Computed values

Formula; Space group; Method; E above hull [meV/atom]; E_coh per atom [eV per atom]; DOS at the Fermi level [per eV per atom]; Bare Sommerfeld coefficient [mJ/(mol K²)]; Density ρ [g/cm³]; Spin-orbit-corrected formation energy per atom [eV per atom]
hexagonal CoNb3Te8; P-6m2; r2SCAN+rVV10; 48; 4.19; 0.48; 13.7; 7.12; -0.404
orthorhombic BaCuSnSb; Cmcm; r2SCAN+rVV10; 31; 3.76; 0.37; 3.48; 6.79; -0.606